DFT results

At the r²SCAN+rVV10 level, La₄SbP₂ (Cmcm) shows an electron occupation of the 5d subshell per lanthanum atom of 2.1, an electron occupation of the 4f subshell per lanthanum atom of 0.1, a centroid of the occupied La 4f PDOS (EF = 0) of -2.03 eV, an electron occupation of the 5s subshell per antimony atom of 1.5, a centroid of the occupied Sb 5s PDOS (EF = 0) of -9.15 eV and an electron occupation of the 5p subshell per antimony atom of 3.8.